Simulation summary

We ran r2SCAN meta-GGA on Fe4Co8Al3P (P4/mmm) and found that its total spin moment per formula unit is 22.00 μB.
We ran rMS-RPBEl on tetragonal NiCo₂Fe₄Mn (I4/mmm) (remark: another spin order may be lower) and found that its total spin moment per formula unit is 17.99 μB.
We ran r2SCAN meta-GGA on Tb4HgS2 (Cmcm) (remark: 4f moments left out) and found that its total spin moment per formula unit is 0.00 μB.
We ran r2SCAN+rVV10 on tetragonal In₄MnCdSe₈ (P4̄) and found that its total spin moment per formula unit is 0.00 μB.